{"formula": "SrPtZn2Al", "sg": "Imm2", "xc": "r2SCAN meta-GGA", "average Bader volume of Sr [Å³]": 18.5, "average Bader volume of Pt [Å³]": 31.4, "average Bader volume of Zn [Å³]": 19.1, "average Bader volume of Al [Å³]": 12.4}
{"formula": "Au1 Ti1 Zn1", "sg": "P-6m2", "xc": "r2SCAN meta-GGA", "Ti spin moment magnitude (with SOC) [Bohr magnetons]": 0.82}
{"formula": "Al1 Fe3 Nb2", "sg": "P4/mmm", "xc": "PBEsol+DMFT", "largest persistent d-electron local moment in the paramagnet [Bohr magnetons]": 0.863, "largest instantaneous d-shell magnetic moment [Bohr magnetons]": 1.862, "ratio of the quasiparticle effective mass to the band mass": 1.923}
{"formula": "alpha-Bi2O2(SeO3)", "xc": "r²SCAN+rVV10", "barrier height for polarisation switching, upper bound [meV per atom]": 50.2, "upper bound on the polar well depth [meV per atom]": 50.2, "ideal polarisation reversal field (upper limit) [MV/cm]": 111, "total-energy difference E(nonpolar reference) − E(polar) [meV per atom]": 50.2}
{"formula": "Bi1 I6 Sb1", "sg": "C2", "xc": "r²SCAN+rVV10", "DOS effective mass m*_DOS (holes) [m₀]": 4.1, "effective density of states for holes at T = 300 K [cm^-3]": 2.1e+20, "valence-band separation E_v1 − E_v2 [eV]": 0.27}
{"formula": "Ir5 Nb4 Ti1", "sg": "P4/mmm", "xc": "r2SCAN meta-GGA", "electronic density of states N(E_F) with SO coupling [per eV per atom]": 0.69, "cohesive energy E_c including the spin-orbit interaction [eV/atom]": 6.86}
{"formula": "Ga6 Hf10 N1", "sg": "P-31m", "xc": "r2SCAN meta-GGA", "volume [Å3/atom]": 18.1}
{"formula": "Fe2P-type Pd2Si", "case": "Mn as a dilute alloying solute", "xc": "r2SCAN meta-GGA", "remark": "it replaces Pd; with a chemical potential of -1.02 eV for the replaced atom", "solution enthalpy referenced to the pure solute element [eV]": -0.52}
{"formula": "Cl1 Np1 Te1", "sg": "Pmmn", "xc": "HSE06 hybrid DFT", "computed bandgap energy [eV]": 2.07}
{"formula": "Cu1 Gd1 Pb1 S3", "sg": "Cmcm", "xc": "r²SCAN shifted to the HSE06 gap", "computed absorption onset relative to the band gap [eV]": 0.14, "absorption threshold for vertical transitions at α = 10 μm⁻¹ [eV]": 3.16, "direct-transition absorption coefficient α(589 nm) [per μm]": 0.00, "maximum theoretical PV efficiency for a 0.5-micrometer-thick absorber (direct absorption only) [%]": 9.4}
{"formula": "Bi1 Sc2 Se1", "sg": "P63/mmc", "case": "(10-10) surface plane", "xc": "r²SCAN+rVV10", "WF [eV]": 3.99}
{"formula": "Hf1 Rh5 Ti2", "sg": "Pbam", "xc": "r2SCAN meta-GGA", "nearest-neighbour Ti–Rh distance [angstrom]": 2.54, "nearest-neighbour Hf–Rh distance [angstrom]": 2.62}
{"formula": "Cr1 La2 O2 Se2", "sg": "P-1", "xc": "r2SCAN meta-GGA", "volume [Å3/atom]": 20.2}
{"formula": "Cl1 O1 Sc1", "sg": "Pmmn", "case": "2D sheet, 1 ML", "xc": "SevenNet-l3i5+D3(BJ) (machine-learned potential)", "cleaving energy [J/m^2]": 0.22}
{"formula": "Pb1 Sn1 Sr1 Te3", "sg": "Imm2", "xc": "SCAN+rVV10", "computed direct band gap [eV]": 1.088}
{"formula": "Be1 Hg1 Te2", "sg": "I-42d", "case": "(1 0 2) surface plane, terminated by Te over Hg2Be2Te2", "xc": "r²SCAN+rVV10", "surface relaxation Δz of the outer Te atoms (relative to the slab center, outward positive) [angstrom]": 0.20}